GGA-PBEsol predicts that ordered LuTe0.5S0.5 (R3m) has a unit cell volume (hexagonal axes, 12 atoms) of 265.7 Å³.
PET-MAD-S 1.6 (machine-learned potential) predicts that GeSi6C (Amm2) has a cell volume V (16 atoms) of 281.8 Å³ and a volume per atom of 17.62 Å³.
SevenNet-0 (machine-learned potential) predicts that ScGeTaO6 (P42nm) has a unit cell volume of 203.9 Å³ and a number of atoms in the cell of 18.
LDA predicts that TiCaO3 (Amm2) has a unit cell volume (Z = 2) of 111.6 Å³ and a volume per atom of 11.16 Å³.
GGA-PBE predicts that AuPAsCl (R3m) has a volume of the conventional unit cell (hexagonal axes, Z = 3) of 311.5 Å³ and a volume per atom of 25.96 Å³.
r2SCAN+rVV10 gives HgPuI3 (P-1) a cell volume of 468.3 Å³ and a number of formula units Z of 2.
MACE-MPA-0 (machine-learned potential) predicts that ZrTi4N5 (I4/m) has a unit cell volume of 203.7 Å³ and a number of atoms in the cell of 20.
LDA gives TiSn3S3Se5 (P3m1) a volume of the unit cell of 268.7 Å³, a number of formula units Z of 1 and a volume per atom of 22.40 Å³.